Computed values

1. YZrGa6 (P4/mmm): r2SCAN (remark: metallic, and in good metals electrons carry most of the heat) ratio of bulk to shear moduli (K/G) 2.32, longitudinal acoustic velocity 4.46 km/s, transverse sound velocity 2.33 km/s, average elastic wave velocity vm 2.61 km/s, Debye temperature θD 296 K, lower limit of lattice thermal conductivity 0.74 W/(m K)
2. Sc6BiAs2S3 (C2/m): r2SCAN (remark: metallic, and in good metals electrons carry most of the heat) ratio of bulk to shear moduli (K/G) 1.53, longitudinal acoustic velocity 5.76 km/s, transverse sound velocity 3.41 km/s, average elastic wave velocity vm 3.77 km/s, Debye temperature θD 413 K, lower limit of lattice thermal conductivity 0.94 W/(m K)
3. Ba3CrTi2O9 (barium chromium titanium oxide) (C2/m): r²SCAN+U ratio of bulk to shear moduli (K/G) 1.50, longitudinal acoustic velocity 7.29 km/s, transverse sound velocity 4.33 km/s, average elastic wave velocity vm 4.80 km/s, Debye temperature θD 614 K, lower limit of lattice thermal conductivity 1.6 W/(m K)
4. Y4Zn2GaAl (R-3m): r2SCAN (remark: metallic, and in good metals electrons carry most of the heat) ratio of bulk to shear moduli (K/G) 1.55, longitudinal acoustic velocity 4.89 km/s, transverse sound velocity 2.88 km/s, average elastic wave velocity vm 3.19 km/s, Debye temperature θD 334 K, lower limit of lattice thermal conductivity 0.73 W/(m K)
5. Pd7AuGe2 (palladium gold germanide) (I4/mmm): r2SCAN (remark: metallic, and in good metals electrons carry most of the heat) ratio of bulk to shear moduli (K/G) 3.41, longitudinal acoustic velocity 4.47 km/s, transverse sound velocity 2.05 km/s, average elastic wave velocity vm 2.31 km/s, Debye temperature θD 273 K, lower limit of lattice thermal conductivity 0.75 W/(m K)
6. MgAg2Au5 (I4/mmm): r2SCAN (remark: metallic, and in good metals electrons carry most of the heat) ratio of bulk to shear moduli (K/G) 4.15, longitudinal acoustic velocity 3.38 km/s, transverse sound velocity 1.44 km/s, average elastic wave velocity vm 1.63 km/s, Debye temperature θD 188 K, lower limit of lattice thermal conductivity 0.52 W/(m K)
7. NiPdPtGa intermetallic (Pmmm): r2SCAN (remark: metallic, and in good metals electrons carry most of the heat) ratio of bulk to shear moduli (K/G) 2.59, longitudinal acoustic velocity 4.82 km/s, transverse sound velocity 2.44 km/s, average elastic wave velocity vm 2.73 km/s, Debye temperature θD 340 K, lower limit of lattice thermal conductivity 0.94 W/(m K)
8. GaAl2Te3 (gallium aluminum telluride) (C2/m): r²SCAN+rVV10 ratio of bulk to shear moduli (K/G) 1.66, longitudinal acoustic velocity 2.99 km/s, transverse sound velocity 1.73 km/s, average elastic wave velocity vm 1.92 km/s, Debye temperature θD 182 K, lower limit of lattice thermal conductivity 0.36 W/(m K)